| compound | space group | system | method | cutoff frequency for 50% of the phonon heat transport in 100 nm grains [cm-1] | cutoff frequency for 90% of the phonon heat transport in 100 nm grains [cm-1] |
|---|---|---|---|---|---|
| Rb2AgSb | Cmcm | at 300 K | r2SCAN+rVV10 | 28 | 82 |
| Ga2GeNiO6 | C2/c | at 300 K | r2SCAN+U | 97 | 237 |
| AlB6BiO18Sr6 | R-3 | at 300 K | r2SCAN meta-GGA | 53 | 187 |
| CuNiInF6 | P-31c | at 300 K | r2SCAN+U | 53 | 207 |
| BaO5Ti2 | C2 | at 300 K | r2SCAN meta-GGA | 61 | 361 |
| calcite-type ScBO3 | R-3c | at 600 K | r2SCAN meta-GGA | 150 | 318 |
| Al2CaTe4 | P4/nbm | at 300 K | r2SCAN+rVV10 | 50 | 309 |
| GdSF | P4/nmm | at 300 K | r2SCAN meta-GGA | 81 | 233 |
| BaLaON | Pca21 | at 600 K | r2SCAN meta-GGA | 59 | 126 |
| CuO4U | P21/c | at 300 K | r2SCAN meta-GGA | 71 | 229 |
| DyO8RbS2 | Pnna | at 300 K | r2SCAN meta-GGA | 51 | 143 |
| La2O5Se2Zr2 | I4/mmm | at 600 K | r2SCAN meta-GGA | 77 | 313 |
| Ba3S5Ti | I4/mcm | at 300 K | r2SCAN+rVV10 | 49 | 185 |
| FLiO4SiSr2 | P21/m | at 300 K | r2SCAN meta-GGA | 102 | 366 |
| Cr2S4V | Cm | at 600 K | r2SCAN meta-GGA | 91 | 175 |
| FeO6Sc2Sn | P1 | at 300 K | r2SCAN+U | 91 | 229 |
| Lu6O12W | R-3 | at 300 K | r2SCAN meta-GGA | 59 | 246 |
| CoI2O6 | P21 | at 300 K | r2SCAN meta-GGA | 47 | 121 |
| Cu2MgSiSe3S | Cm | at 300 K | r2SCAN meta-GGA | 44 | 106 |
| GaI3O9 | P63 | at 600 K | r2SCAN meta-GGA | 38 | 135 |
| AlGeRe | I4mm | at 600 K | r2SCAN meta-GGA | 112 | 173 |
| Ca2TiSn2O8 | C2/m | at 300 K | r2SCAN meta-GGA | 81 | 223 |
| MgZn2BeO4 | I-42m | at 300 K | r2SCAN meta-GGA | 115 | 267 |
| TeS2 | C2 | at 300 K | r2SCAN+rVV10 | 46 | 114 |